1. C10H14B2CdCl4N2O4 (P-1, No. 2), positive charge carriers (holes): HSE06 with spin–orbit coupling highest power factor over relaxation time (300 K) 16 ×10¹⁰ W/(m K² s), highest power factor over relaxation time (600 K) 21 ×10¹⁰ W/(m K² s), highest power factor over relaxation time (900 K) 21 ×10¹⁰ W/(m K² s)
2. PtGeO4 (C2/m, No. 12), electron carriers: HSE06 with spin–orbit coupling highest power factor over relaxation time (with a coefficient of at least 100 microvolt per K, 300 K) 5.0 ×10¹⁰ W/(m K² s), highest power factor over relaxation time (with a coefficient of at least 100 microvolt per K, 600 K) 20 ×10¹⁰ W/(m K² s)
3. CuZn2AlS4 (I-42m), electrons: HSE06 with spin–orbit coupling highest power factor over relaxation time (with a coefficient of at least 100 microvolt per K, 600 K) 5.3 ×10¹⁰ W/(m K² s), highest power factor over relaxation time (with a coefficient of at least 100 microvolt per K, 900 K) 11 ×10¹⁰ W/(m K² s)
4. BaSrCaSeO6 (F-43m), holes: r2SCAN with spin–orbit coupling highest power factor over relaxation time (300 K) 33 ×10¹⁰ W/(m K² s), highest power factor over relaxation time (600 K) 54 ×10¹⁰ W/(m K² s), highest power factor over relaxation time (900 K) 61 ×10¹⁰ W/(m K² s)
5. C5H12CuIN2S (P-1, No. 2), positive charge carriers (holes): HSE06 with spin–orbit coupling highest power factor over relaxation time (300 K) 8.1 ×10¹⁰ W/(m K² s), highest power factor over relaxation time (600 K) 16 ×10¹⁰ W/(m K² s), highest power factor over relaxation time (900 K) 18 ×10¹⁰ W/(m K² s)
6. SrCaMgSbP (Cmc2_1, No. 36), electron carriers: r2SCAN with spin–orbit coupling highest power factor over relaxation time (300 K) 4.1 ×10¹⁰ W/(m K² s), highest power factor over relaxation time (600 K) 12 ×10¹⁰ W/(m K² s), highest power factor over relaxation time (900 K) 24 ×10¹⁰ W/(m K² s)
7. Y2ScIn3Te6 (C2/m), electrons: HSE06 with spin–orbit coupling highest power factor over relaxation time (300 K) 21 ×10¹⁰ W/(m K² s), highest power factor over relaxation time (600 K) 37 ×10¹⁰ W/(m K² s), highest power factor over relaxation time (900 K) 48 ×10¹⁰ W/(m K² s)
8. LiNbO3-type MgTiO3 (R3c, No. 161), electron carriers: r2SCAN with spin–orbit coupling highest power factor over relaxation time (300 K) 36 ×10¹⁰ W/(m K² s), highest power factor over relaxation time (600 K) 48 ×10¹⁰ W/(m K² s), highest power factor over relaxation time (900 K) 48 ×10¹⁰ W/(m K² s)